First-principles data

Task: estimate the r2SCAN+SOC result for HgAu2O4 (I41/a).
Answer: valence spin splitting 0.00 meV, valence spin splitting coefficient α 0.00 eV Å, conduction spin splitting 0.00 meV and conduction spin splitting coefficient α 0.00 eV Å

Q: What does r2SCAN+SOC give for Rb2KTlF6 (C2/m)?
A: The valence spin splitting is 0.00 meV, the valence spin splitting coefficient α is 0.00 eV Å, the conduction spin splitting is 0.00 meV and the conduction spin splitting coefficient α is 0.00 eV Å.

Q: What does r2SCAN+SOC give for Ga$_2$GeSe$_4$ (Cccm, orthorhombic)?
A: The valence spin splitting is 0.00 meV, the valence spin splitting coefficient α is 0.00 eV Å, the conduction spin splitting is 0.00 meV and the conduction spin splitting coefficient α is 0.00 eV Å.

Task: estimate the r2SCAN+SOC result for LaZrSbO$_6$ (P-31c, trigonal).
Answer: valence spin splitting 0.00 meV, valence spin splitting coefficient α 0.00 eV Å, conduction spin splitting 0.00 meV and conduction spin splitting coefficient α 0.00 eV Å

Task: estimate the r2SCAN+SOC result for YP$_5$O$_{14}$ (C2/c, monoclinic).
Answer: valence spin splitting 0.00 meV, valence spin splitting coefficient α 0.00 eV Å, conduction spin splitting 0.00 meV and conduction spin splitting coefficient α 0.00 eV Å